Simulation summary

compound	symmetry	theory	result
CrFeLaCaO6	Pc	r2SCAN+U	shear modulus 92.8 GPa; Young's modulus 239 GPa; Poisson ratio 0.29; density 5.59 g/cm³; hydrostatic bulk modulus 185 GPa; universal anisotropy index 0.04
PtTe	R-3m	r2SCAN+D4	shear modulus 28 GPa; Young's modulus 73 GPa
NiIrO4	Cmmm	r2SCAN+U	shear modulus 87.1 GPa; Young's modulus 227 GPa; Poisson ratio 0.30; density 8.42 g/cm³; hydrostatic bulk modulus 186 GPa; universal anisotropy index 2.2
Ta2Ir6B	Fm-3m	DFT (r2SCAN)	shear modulus 132 GPa; Young's modulus 349 GPa
gold(I) fluoride (AuF)	Pnma	r2SCAN+rVV10	shear modulus 20.5 GPa; Young's modulus 54.1 GPa; Poisson ratio 0.32; density 12.3 g/cm³; hydrostatic bulk modulus 30.7 GPa; universal anisotropy index 7.4
Ru3ScC	Pm-3m	DFT (r2SCAN)	shear modulus 151 GPa; Young's modulus 379 GPa; Poisson ratio 0.25; density 8.96 g/cm³; hydrostatic bulk modulus 253 GPa; universal anisotropy index 0.18
HgScB	R-3m	DFT (r2SCAN)	shear modulus 41 GPa; Young's modulus 108 GPa
Sn2Zn4Y3	C2/m	DFT (r2SCAN)	shear modulus 47.5 GPa; Young's modulus 117 GPa; Poisson ratio 0.23; density 6.42 g/cm³; hydrostatic bulk modulus 69.2 GPa; universal anisotropy index 0.60
Hf4SiN2	Cmcm	DFT (r2SCAN)	shear modulus 109 GPa; Young's modulus 277 GPa
Cr2MnMgGd4O12	P-1	r2SCAN+U	shear modulus 100 GPa; Young's modulus 254 GPa
Mo2NaRb3O8	P-3m1	DFT (r2SCAN)	shear modulus 16.6 GPa; Young's modulus 41.8 GPa; Poisson ratio 0.26; density 3.88 g/cm³; hydrostatic bulk modulus 29.0 GPa; universal anisotropy index 0.81
CoFe2	Cmmm	DFT (r2SCAN)	shear modulus 113 GPa; Young's modulus 285 GPa; Poisson ratio 0.26; density 8.27 g/cm³; hydrostatic bulk modulus 199 GPa; universal anisotropy index 0.44
Al3Fe8Nb	P3m1	DFT (r2SCAN)	shear modulus 77.0 GPa; Young's modulus 194 GPa; Poisson ratio 0.26; density 6.65 g/cm³; hydrostatic bulk modulus 137 GPa; universal anisotropy index 0.28
PtPd2Ca2	Immm	DFT (r2SCAN)	shear modulus 30.6 GPa; Young's modulus 82.2 GPa; Poisson ratio 0.34; density 7.79 g/cm³; hydrostatic bulk modulus 84.3 GPa; universal anisotropy index 2.0
Ru3CrTi4	P4/mmm	DFT (r2SCAN)	shear modulus 105 GPa; Young's modulus 267 GPa; Poisson ratio 0.27; density 7.87 g/cm³; hydrostatic bulk modulus 196 GPa; universal anisotropy index 0.24
Rb2Mo2O7	Ama2	DFT (r2SCAN)	shear modulus 13.7 GPa; Young's modulus 35.3 GPa; Poisson ratio 0.29; density 4.00 g/cm³; hydrostatic bulk modulus 27.9 GPa; universal anisotropy index 0.10